{"formula": "monoclinic ScHf3N4", "sg": "C2/m", "xc": "DFT-r2SCAN", "cell volume [Å³]": 184.2, "number of atoms in the cell": 16, "volume per atom [Å³]": 11.51}
{"formula": "tetragonal CaPt4P2", "sg": "P42/mnm", "xc": "DFT-r2SCAN", "volume of the unit cell (Z = 2) [Å³]": 226.2, "volume per atom [Å³]": 16.16}
{"formula": "tetragonal Cs3NiCl5", "sg": "I4/mcm", "xc": "DFT-PBEsol", "volume of the conventional unit cell [Å³]": 1194, "number of formula units Z": 4}
{"formula": "orthorhombic Hf6MnFe5", "sg": "Immm", "xc": "DFT-r2SCAN", "unit cell volume (24 atoms) [Å³]": 366.2}
{"formula": "rhombohedral CdSbAs", "sg": "R3m", "xc": "DFT-PBEsol", "volume of the unit cell (hexagonal axes) [Å³]": 217.8, "number of atoms in the cell": 9}
{"formula": "monoclinic ZrSnSSe3", "sg": "Cm", "xc": "r²SCAN+D3(BJ)", "unit cell volume [Å³]": 302.7, "number of formula units Z": 2}
{"formula": "cubic HoHO", "sg": "F-43m", "xc": "DFT-r2SCAN", "volume of the conventional unit cell (12 atoms) [Å³]": 143.3}
{"formula": "tetragonal NiCo3", "sg": "P4/nmm", "xc": "PET-OMat-S (machine-learned potential)", "unit cell volume [Å³]": 86.65, "number of formula units Z": 2}
{"formula": "hexagonal YPd2Al3", "sg": "P6/mmm", "xc": "r²SCAN-L", "unit cell volume (6 atoms) [Å³]": 104.8, "volume per atom [Å³]": 17.46}
{"formula": "tetragonal CuBeS2", "sg": "I-42d", "xc": "DFT-r2SCAN", "cell volume (16 atoms) [Å³]": 253.8}
{"formula": "orthorhombic RbB3C5", "sg": "Amm2", "xc": "DFT-PBEsol", "volume of the unit cell (Z = 2) [Å³]": 267.5, "volume per atom [Å³]": 14.86}
{"formula": "monoclinic Y2PdPb", "sg": "P21/m", "xc": "DFT-PBEsol", "unit cell volume [Å³]": 199.2, "number of formula units Z": 2, "volume per atom [Å³]": 24.89}
{"formula": "PtCoSn", "sg": "C2/m", "xc": "DFT-PBEsol", "volume of the unit cell (12 atoms) [Å³]": 181.4}
{"formula": "trigonal Ta4CN", "sg": "P-3m1", "xc": "DFT-r2SCAN", "unit-cell volume (6 atoms) [Å³]": 81.48}
{"formula": "hexagonal NpF3", "sg": "P63/mmc", "xc": "r²SCAN+U", "cell volume V [Å³]": 107.8, "number of formula units Z": 2, "volume per atom [Å³]": 13.48}
{"formula": "rhombohedral Li3CrH6", "sg": "R-3c", "xc": "DFT-r2SCAN", "unit cell volume (hexagonal axes) [Å³]": 537.6, "number of formula units Z": 6}